First-principles data

orthorhombic MgLi6Te4 [Cmcm, No. 63] by r2SCAN+rVV10 -> net moment 0.00 μB per formula unit
ZrGe2 [P6222] by hybrid DFT (HSE06) -> total magnetic moment 0.00 μB per formula unit
rhombohedral In2C3O9 [R-3c, No. 167] by hybrid DFT (HSE06) -> net magnetic moment per formula unit 0.00 μB
rhombohedral Pt3ZnO7 [R-3, No. 148] by DFT (r2SCAN) -> magnetic moment 0.00 μB/formula unit
monoclinic nickel metaborate [C2/c, No. 15] by r2SCAN+U -> magnetic moment per formula unit 0.00 μB
trigonal TiScCu2S4 [P3m1, No. 156] by DFT (r2SCAN) (remark: the magnetic order is undecided) -> net moment per formula unit 1.00 μB
orthorhombic Li3N2H4Br [Immm, No. 71] by HSE06+D3 -> net moment per formula unit 0.00 μB
monoclinic Bi2Ni2CoS2 [C2/m, No. 12] by DFT (r2SCAN) -> magnetic moment 0.00 μB per formula unit